Simulation summary

With PET-OMat-S (machine-learned potential), we obtain for indium aluminum phosphide (In4AlP5) (I-4) a conventional cell volume of 502.8 Å³, a number of formula units Z of 2 and a volume per atom of 25.14 Å³.

With rev-vdW-DF2, we obtain for MoSn2Se3Te3 (P3m1) a conventional cell volume of 240.3 Å³ and a number of formula units Z of 1.

With r2SCAN, we obtain for lanthanum rhodium silicide (LaRhSi2) (P21/m) a conventional cell volume (Z = 2) of 153.1 Å³.

With PBE, we obtain for orthorhombic SrCuO2 a conventional cell volume of 236.0 Å³ and a number of formula units Z of 4.

Calculations on the Hf-Pd-Ag compound Hf2Pd3Ag (P4mm) with HSE06 yield a conventional cell volume of 103.8 Å³ and a number of formula units Z of 1.

Calculations on ScRh3Zn2 (P-3m1) with r2SCAN yield a conventional cell volume (Z = 2) of 171.0 Å³ and a volume per atom of 14.25 Å³.

Calculations on ordered Ga0.2Al0.8As0.2Sb0.8 (Cm) with MACE-MPA-0 (machine-learned potential) yield a conventional cell volume (20 atoms) of 568.1 Å³.

With LDA+U, we obtain for cubic strontium zirconate (Pm-3m) a conventional cell volume of 68.81 Å³ and a number of formula units Z of 1.

With HSE06, we obtain for Pb4SSe2Te (P2/m) a conventional cell volume (8 atoms) of 240.1 Å³ and a volume per atom of 30.01 Å³.

Calculations on Ca2NF (I41/amd) with HSE06 yield a conventional cell volume of 247.5 Å³ and a number of atoms in the cell of 16.

Calculations on the Nb-Al-Ga compound Nb2AlGa (C2/c) with r2SCAN yield a conventional cell volume of 267.0 Å³, a number of formula units Z of 4 and a volume per atom of 16.69 Å³.

Calculations on titanium osmium ruthenium silicide (Ti2Os3RuSi2) (Pn-3m) with PBEsol yield a conventional cell volume (16 atoms) of 212.9 Å³.

With PBEsol, we obtain for Ag8Cu (C2/m) a conventional cell volume (18 atoms) of 289.4 Å³ and a volume per atom of 16.08 Å³.

With SevenNet-l3i5 (machine-learned potential), we obtain for terbium scandium germanide (TbScGe) (I4/mmm) a conventional cell volume (Z = 4) of 281.8 Å³ and a volume per atom of 23.48 Å³.

Calculations on NaSbTe2 (R3m) with OFR2 yield a conventional cell volume (hexagonal axes) of 375.3 Å³, a number of formula units Z of 3 and a volume per atom of 31.27 Å³.

With RPBE, we obtain for tantalum molybdenum carbide (TaMoC2) (R-3m) a conventional cell volume (hexagonal axes, Z = 3) of 131.5 Å³ and a volume per atom of 10.96 Å³.

With r2SCAN, we obtain for the Al-Mo compound AlMo (Cmmm) a conventional cell volume (4 atoms) of 60.46 Å³.

With PET-OMAD-S (machine-learned potential), we obtain for the Li-Hf-Zn-In compound Li2HfZn2In (I4/mmm) a conventional cell volume (24 atoms) of 391.7 Å³ and a volume per atom of 16.32 Å³.

Calculations on Ru2CoAl2 (I4/mmm) with r2SCAN+rVV10 yield a conventional cell volume of 132.1 Å³ and a number of atoms in the cell of 10.

With r2SCAN, we obtain for Hg3CdS4 (P-43m) a conventional cell volume of 207.0 Å³ and a number of atoms in the cell of 8.

With EAM (force field), we obtain for the Ta-Co-Al compound Ta2CoAl3 (R-3m) (remark: doubtful: it relaxed to a cell whose proportions differ from the given one's by over 8%) a conventional cell volume (hexagonal axes) of 287.6 Å³ and a number of formula units Z of 3.

With HSE06, we obtain for VFeO3 (R3c) a conventional cell volume (hexagonal axes) of 306.5 Å³ and a number of atoms in the cell of 30.

With PBEsol, we obtain for beryllium cadmium zinc telluride (Be2CdZn2Te5) (I-4m2) a conventional cell volume of 532.3 Å³, a number of atoms in the cell of 20 and a volume per atom of 26.62 Å³.

Calculations on the Hf-V-W compound Hf3V8W (P3m1) with r2SCAN yield a conventional cell volume of 186.2 Å³, a number of atoms in the cell of 12 and a volume per atom of 15.52 Å³.

Calculations on the Ti-Ir-Rh-Cu compound TiIrRhCu (Pmmm) with SOGGA11 yield a conventional cell volume of 56.44 Å³, a number of formula units Z of 1 and a volume per atom of 14.11 Å³.

Calculations on Cr3SnN (P-4m2) with r2SCAN yield a conventional cell volume of 69.30 Å³ and a number of atoms in the cell of 5.

Calculations on chromium boride (Cr3B4) (Immm) with r2SCAN yield a conventional cell volume of 114.9 Å³ and a number of atoms in the cell of 14.

With LDA, we obtain for boron nitride (BN) (Fmm2) a conventional cell volume (8 atoms) of 69.87 Å³.

With PET-MAD-S 1.6 (machine-learned potential), we obtain for the Ag-Cu compound Ag5Cu4 (Fmmm) a conventional cell volume (Z = 4) of 530.8 Å³.

Calculations on yttrium copper selenide (YCuSe2) (P3m1) with r2SCAN yield a conventional cell volume (4 atoms) of 92.24 Å³.

Calculations on lithium gold silicide (Li2Au2Si) (Fdd2) with r2SCAN yield a conventional cell volume of 753.6 Å³, a number of atoms in the cell of 40 and a volume per atom of 18.84 Å³.

With PBEsol, we obtain for MnCoPd (P3m1) a conventional cell volume (3 atoms) of 38.25 Å³ and a volume per atom of 12.75 Å³.